First-principles data

According to r2SCAN+SOC, PdPt (Pmmn) has a cell volume (4 atoms) of 60.32 Å³ and a volume per atom of 15.08 Å³.
At the rev-vdW-DF2 level, SSeSn (P6₃mc) shows a cell volume (6 atoms) of 145.3 Å³ and a volume per atom of 24.22 Å³.
At the r2SCAN+U level, TlPuBr5 (C2/c) shows a cell volume (Z = 4) of 1086 Å³.
At the DFT-PBEsol level, face-centered cubic cobalt metal shows a cell volume (4 atoms) of 41.42 Å³ and a volume per atom of 10.35 Å³.
At the DFT-PBEsol level, LiNbO3-type lithium metatantalate shows a cell volume (hexagonal axes) of 315.0 Å³ and a number of formula units Z of 6.
According to N12, NiAs-type titanium(II) telluride has a cell volume (4 atoms) of 78.67 Å³.
At the DFT-r2SCAN level, InO₃V (P6₃/mmc) shows a cell volume (10 atoms) of 123.1 Å³.
At the DFT-PBEsol level, Cu2GeTe3 (Fdd2) shows a cell volume (96 atoms) of 2515 Å³.
According to MACE-MPA-0+D3(BJ) (machine-learned potential), As₃Ba₄BiInTl₃ (Cm) has a cell volume (Z = 2) of 828.6 Å³.
At the DFT-PBEsol level, Al₂CuTa (I4̄m2) shows a cell volume (Z = 2) of 118.5 Å³.
According to DFT-PBEsol, Ge₄Pb₅Si₇ (Pm) has a cell volume (Z = 1) of 410.0 Å³ and a volume per atom of 25.63 Å³.
At the DFT (LDA) level, silicon ditelluride (I4̄2d) (remark: doubtful: it relaxed to a cell whose proportions differ from the given one's by over 8%) shows a cell volume of 365.1 Å³ and a number of formula units Z of 4.